Simulation summary

According to HSE06 hybrid DFT, Mn3V2Si3O12 in P-1 has a theoretical smallest direct gap of 2.99 eV.
At the r2SCAN meta-GGA level, Cu2ZrIn in Fm-3m shows a plasma energy of 5.29 eV, a √⟨v_F²⟩ of 7.43 ×10⁵ m/s and an electrical resistivity times electron MFP of 13.1 ×10⁻¹⁶ Ω m².
At the r²SCAN+rVV10 level, As2 Cs2 Zr1 in Ibam, #72 shows an E_hull of 0.0 meV/atom, a cohesive energy of the solid of 3.62 eV/atom and a ρ_calc of 4.26 g/cc.
At the r2SCAN meta-GGA level, B2 Re1 V1 in Amm2, #38 shows a shear modulus μ of 220 GPa and an elastic modulus (E) of 542 GPa.